First-principles data

BeHfTe [P4/nmm]
functional: r2SCAN meta-GGA
volume of the unit cell: 134.6 Å³
number of atoms in the cell: 6

ThIrSi₃ [I4mm]
functional: r2SCAN meta-GGA
volume of the unit cell (Z = 2): 177.1 Å³